First-principles data

We ran r²SCAN on rhombohedral NiIr<sub>4</sub> (space group R-3m) (remark: metallic, and in good metals electrons carry most of the heat) and found that its Pugh's ratio B/G is 1.67, its longitudinal wave speed c<sub>L</sub> is 5.46 km/s, its speed of sound (transverse waves) is 3.15 km/s, its Debye sound velocity v<sub>D</sub> is 3.50 km/s, its Debye temperature θ<sub>D</sub> is 436 K and its glass limit of κ<sub>lat</sub> is 1.1 W m-1 K-1.